First-principles data

When Cs3CaH5 [P4/mmm, no. 123] is calculated with r²SCAN, the total spin moment per formula unit is 0.00 μB. When OsBr6Cl2 [P2_1/c, no. 14] is calculated with r²SCAN+rVV10, the total spin moment per formula unit is 0.00 μB. When TiGe4O10 [P-1, no. 2] is calculated with r²SCAN, the total spin moment per formula unit is 0.00 μB. When Tm2O2Te [C2/c] is calculated with r²SCAN (remark: 4f moments left out), the total spin moment per formula unit is 0.00 μB. When IrZn7Ge8As12P4 [P1, no. 1] is calculated with HSEsol, the total spin moment per formula unit is 0.31 μB. When AgGa2Te4 [R-3m, no. 166] is calculated with r²SCAN+rVV10, the total spin moment per formula unit is 0.00 μB. We ran r²SCAN+rVV10 on Cs2SnSiTe4 [P21/c] and found that its total spin moment per formula unit is 0.00 μB. We ran v2-sregTM on Ni4CoSn [C2/m, no. 12] (remark: another spin order may be lower) and found that its total spin moment per formula unit is 2.72 μB. We ran r²SCAN on Ba3SrO3 [R3m, no. 160] and found that its total spin moment per formula unit is 0.00 μB. We ran PBEsol on Mg6CoNi2 [P2] (remark: another spin order may be lower) and found that its total spin moment per formula unit is 0.79 μB. When chalcopyrite cadmium tin arsenide is calculated with r²SCAN, the total spin moment per formula unit is 0.00 μB. When Eu2Ir3Pt [R-3m, no. 166] is calculated with r²SCAN (remark: another spin order may be lower), the total spin moment per formula unit is 12.80 μB.